First-principles data

Crystal & Space group & Method & Remark & Result \\
\hline
tetragonal Au$_{4}$Cu$_{3}$Li & I4/mmm & MACE-MPA-0 (machine-learned potential) & - & unit cell volume (Z = 2) 242.2 Å³ \\
monoclinic V$_{5}$Te$_{6}$ & C2/m & r2SCAN+rVV10 & - & volume of the unit cell (22 atoms) 529.8 Å³ \\
orthorhombic TiVSi$_{2}$ & Pmmm & PET-MAD-S 1.6 (machine-learned potential) & - & volume of the unit cell (Z = 1) 54.30 Å³ \\
tetragonal V$_{5}$Fe$_{3}$ & P4/mmm & r2SCAN & - & unit cell volume (Z = 1) 102.3 Å³; volume per atom 12.79 Å³ \\
CsAlSe2 & C2/c & r2SCAN & - & cell volume V (16 atoms) 556.6 Å³ \\
tetragonal Nb$_{6}$PtAl & P-4m2 & PET-OMat-S (machine-learned potential) & - & unit cell volume (16 atoms) 282.5 Å³; volume per atom 17.65 Å³ \\
rhombohedral Y$_{2}$NiZnO$_{6}$ & R-3 & HSE06 & - & cell volume V (hexagonal axes) 321.2 Å³; number of atoms in the cell 30 \\
rhombohedral magnesium hexafluorostannate (MgSnF$_{6}$) & R-3 & r2SCAN & - & cell volume V (hexagonal axes, Z = 3) 316.1 Å³; volume per atom 13.17 Å³ \\
rhombohedral CaNbP$_{2}$ & R-3m & PBEsol & - & cell volume V (hexagonal axes, Z = 3) 224.1 Å³ \\
tetragonal TiAg$_{2}$Al$_{5}$ & I4/mmm & BEEF-vdW & - & volume of the unit cell (Z = 2) 264.4 Å³; volume per atom 16.53 Å³ \\
tetragonal Ga$_{3}$Al$_{2}$Sb$_{5}$ & I-4m2 & PBEsol & - & unit cell volume 577.6 Å³; number of formula units Z 2 \\
FePd & Pm-3m & PBEsol & not the ground state & volume of the conventional unit cell (Z = 1) 26.95 Å³; volume per atom 13.48 Å³ \\
cubic cerium(IV) oxide & - & r2SCAN+D3(BJ)-ATM & - & volume of the conventional unit cell (12 atoms) 159.9 Å³ \\
rhombohedral Cs$_{2}$SiTe$_{3}$O$_{12}$ & R-3m & r2SCAN & - & unit cell volume (hexagonal axes, Z = 3) 736.6 Å³ \\
chalcopyrite silver indium ditelluride & - & PET-MAD-S 1.6 (machine-learned potential) & - & cell volume 544.9 Å³; number of atoms in the cell 16 \\
tetragonal Pu$_{2}$Ni$_{2}$Sn & P4/mbm & r2SCAN+rVV10 & - & unit cell volume 194.6 Å³; number of atoms in the cell 10; volume per atom 19.46 Å³ \\
monoclinic Sb$_{3}$Se$_{2}$S$_{2}$ & C2/m & PBEsol & - & unit cell volume (Z = 2) 385.3 Å³ \\
monoclinic Cd$_{3}$HfSe$_{2}$Br$_{6}$ & P2$_{1}$/c & PET-OMat-S (machine-learned potential) & - & unit cell volume (24 atoms) 792.6 Å³; volume per atom 33.02 Å³ \\
hexagonal niobium(IV) selenide (NbSe$_{2}$) & P6$_{3}$mc & rev-vdW-DF2 & - & unit cell volume 260.1 Å³; number of atoms in the cell 12; volume per atom 21.67 Å³ \\
trigonal Ag$_{2}$BiGaO$_{4}$ & P-3m1 & PBEsol & - & volume of the conventional unit cell (Z = 1) 116.7 Å³ \\
AgGaS2 & P3m1 & r2SCAN+rVV10 & - & volume of the conventional unit cell 74.45 Å³; number of formula units Z 1; volume per atom 18.61 Å³ \\
monoclinic GeHf$_{2}$N$_{4}$ & Pm & PBEsol & - & unit cell volume 205.5 Å³; number of formula units Z 2 \\
tetragonal copper(II) oxide (CuO) & P4$_{2}$/mmc & HSE06 & - & unit cell volume 43.49 Å³; number of formula units Z 2 \\
monoclinic Sr$_{2}$CaSn$_{2}$ & C2/m & r2SCAN & - & volume of the conventional unit cell (Z = 4) 714.6 Å³ \\